Simulation summary

At the r2SCAN level, NiCu5Al2 (space group Pbam, orthorhombic) shows a nickel electric field gradient (Vzz) of -2.85 ×10²¹ V/m², a quadrupole asymmetry parameter for nickel of 0.13, a magnitude of the Ni quadrupole coupling constant of 11.2 MHz, a max. NQR freq. (Ni) of 5.61 MHz, an aluminum electric field gradient (Vzz) of 0.43 ×10²¹ V/m² and a quadrupole asymmetry parameter for aluminum of 0.13.
According to r2SCAN + SOC, holes in the valence band of AgAuP3 (space group C2/m, monoclinic) (remark: The undoped crystal's own electrons and holes change the coefficient by 10 μV/K or more up to 10¹⁸ per cm³ at 300 K, up to 10¹⁹ at 600 K and up to 10²⁰ at 900 K, and the second set's often at heavier doping and lower temperature too. Those values, of which some even have their sign reversed, hang on the gap, and on giving electrons and holes the same relaxation time. r2SCAN usually makes a gap too narrow. HSE06 gives these bands a gap of 0.56 eV) has a thermopower at 300 K for a doping level of 1e+18 cm⁻³ of 328 μV K⁻¹, a thermopower at 300 K for a doping level of 1e+19 cm⁻³ of 202 μV K⁻¹, a thermopower at 300 K for a doping level of 1e+20 cm⁻³ of 67 μV K⁻¹ and a thermopower at 300 K for a doping level of 1e+21 cm⁻³ of 27 μV K⁻¹.
At the HSE06 level, the ordered Hf0.5Zr2.5Ru2 (110) surface (space group P4/mmm, tetragonal) (9.1 Å slab) (remark: doubtful: it includes the strain energy of another functional's geometry) shows an E_surf of 2.12 J m-2.
At the r2SCAN+U level, Co2Fe3Sb(PO4)6 (space group P1, triclinic) shows a formation enthalpy of -2.13 eV atom⁻¹.
According to r2SCAN, Mn3Pd20P6 (space group Fm-3m, cubic) (remark: the magnetic order is undecided) has a largest atomic magnetic moment of 4.46 Bohr magnetons, a magnetization of 0.13 T, an abs(P(EF)) of 8 % and an E(lowest non-FM order) − E(FM) of 0.0 meV per magnetic atom.
According to r2SCAN, Sr2Mg3Pd4 (space group Cmce, orthorhombic) has a PDOS(EF) of strontium 4d orbitals per eV per atom of Sr of 0.43 and a PDOS(EF) of palladium 4d orbitals per eV per atom of Pd of 0.10.
At the r2SCAN+rVV10 shifted to the HSE06 gap level, Cs2PaS3 (space group C2/m, monoclinic) shows a long-wavelength refractive index of 2.04, an ε_inf of 4.17, an index of refraction at 589 nm of 2.12, a birefringence Δn at long wavelengths of 0.043, a birefringence (λ = 589 nm) of 0.047 and a lowest photon energy with direct absorption coefficient α_dir ≥ 1 μm⁻¹ of 2.74 eV.
According to r2SCAN, Fe5Ga (space group Cmmm, orthorhombic) has a total magnetic moment per atom of 2.19 μ_B/atom.
According to BLYP, TiAu5 (space group Cmmm) has a density of electronic states g(E) within roughly 0.4 eV on either side of the Fermi level of 0.748 states/eV per atom, a degree of spin polarisation around EF of 26.05 % and a largest local spin magnetic moment μ_spin of 0.721 Bohr magnetons.
According to HSE06, Ge2SnTe2S2 (space group Cm, monoclinic) has a density of electronic states g(E) within roughly 0.4 eV on either side of the Fermi level of 0.259 states/eV per atom and a mixing enthalpy with respect to C2/m Ge2SnTe4 and C2/m Ge2SnS4 of 44.21 meV atom⁻¹.
At the r2SCAN+rVV10 level, ordered InBr0.6Cl0.4 (space group C2/m, monoclinic) shows a hole effective mass along the b axis of 0.26 m_0, a valence-band hole effective mass at an angle of 25° to the reciprocal axis c* of 0.27 m_0 and a hole mass 6° off [10−1] of 0.36 m_0.
At the HSE06 level, Ru4CuAl5 (space group P-6m2) shows a density of electronic states g(E) within roughly 0.2 eV on either side of the Fermi level of 0.331 states/eV per atom.
At the r2SCAN level, Mn2Ti3N5 (space group I4/mmm, tetragonal) shows a volume per atom of 9.5 Å^3/atom.
According to r2SCAN+rVV10, monolayer SnS2 on Ag(100) has a work per unit area to rigidly separate the interface of 0.991 J m-2, a monolayer–substrate separation of 2.315 angstrom, a contact work function of 4.323 eV and a vacuum level shift on adding the 2D layer of 0.752 eV.
According to MACE-MPA-0+D3(BJ) (machine-learned potential), KNa4CuO2Se (space group P4/mmm, tetragonal) (uniaxial strain ∥ [001]: -1.5%) has a strain energy per atom of 1.100 meV atom⁻¹ and an applied uniaxial stress (σ > 0 for tension) of -1.174 GPa.
According to r2SCAN+rVV10, ScSb(100) on top of NaBr(100), coincidence cell 2 (remark: this method failed a lab check: work of separation) has an interfacial work of separation of 0.253 J m-2.